RbAg2PSe3S in Cm by r2SCAN+rVV10 -> electrons per atom (filled shells, Rb 4p) 6.0, band centre from the valence band top (filled shells, Rb 4p) -10.94 eV, electrons per atom (filled shells, Ag 4d) 9.9, band centre from the valence band top (filled shells, Ag 4d) -3.78 eV, electrons per atom (filled shells, P 3p) 2.9, electrons per atom (filled shells, Se 4p) 4.7
Bi6AuO12 in R-3 by r²SCAN -> net spin moment (with spin-orbit coupling) 0.86 μB per formula unit
RhSb2 in P21/c, at 600 K by r²SCAN -> cubic forces at classical thermal displacements percent of harmonic 21, four phonon percent of heat carrying phonons scattering 8, tunnelling percent of conductivity 2
CsCuS in Cmcm by r²SCAN -> longest distance from S to its first shell of neighbours 2.145 Å
CsZnAlF6 in Imma by r²SCAN -> electrons per atom (filled shells, Cs 5p) 5.9, band centre from the valence band top (filled shells, Cs 5p) -5.56 eV, electrons per atom (filled shells, Zn 3d) 10, band centre from the valence band top (filled shells, Zn 3d) -2.85 eV, electrons per atom (filled shells, Al 3p) 0.5, band centre from the valence band top (filled shells, Al 3p) -4.74 eV
cubic V3Sn(100)/rhombohedral Ga2O3(10-11) by r2SCAN+rVV10 (remark: this method failed a lab check: work of separation) -> work of separation 2.91 J/m²
Co2RuAl2 in C2/m by LDA -> density of states within about 0.4 eV of the Fermi level 0.929 states/eV per atom, spin polarisation near the Fermi level -33.09 %, largest spin moment on one atom 1.181 μB
K4CdP2 in R-3m by LDA -> energy of formation -0.38 eV/atom
film of trigonal SrSb2O6(10-11) on TiO2(101) [P42/mnm], coincidence cell 2 by r2SCAN+rVV10 with HSE06 band edges -> valence offset (film less substrate) -1.34 eV, conduction offset (film less substrate) 0.136 eV
ZrWVN2 in Cc by PBEsol -> lowest optical phonon at the zone centre (negative if imaginary) 140.4 cm⁻¹, electron-phonon coupling constant λ 0.518, electrons' mean free path at 300 K 3.284 nm
Sr2RuRh3Si4 in P-4m2 by r²SCAN -> bulk modulus 90 GPa
Ga3PNSb in Cm by HSE06 -> volume 19.5 Å³/atom
In3GaP3Bi in Cm by r²SCAN -> lowest optical phonon at the zone centre (negative if imaginary) 24.97 cm⁻¹
MnHfTiO6 in P42nm by r2SCAN+U -> field gradient Vzz (Mn) 1.34 ×10²¹ V/m², field gradient's asymmetry (Mn) 0.58, quadrupole coupling size (Mn) 10.7 MHz, highest NQR line (Mn) 3.04 MHz, field gradient Vzz (Hf) 16.4 ×10²¹ V/m², field gradient's asymmetry (Hf) 0.72
AlP0.1875Sb0.8125/InAs on GaSb(001) by HSE06 + spin-orbit coupling -> electron barrier from the first layer into the second -1.155 eV, hole barrier from the first layer into the second 0.110 eV, calculated first layer's gap 1.307 eV, calculated second layer's gap 0.263 eV
Nb6MnRh in Pm-3, substitutional Ir on the Rh site, 1 in 4 by r²SCAN -> density of states within about 0.4 eV of the Fermi level 0.821 states/eV per atom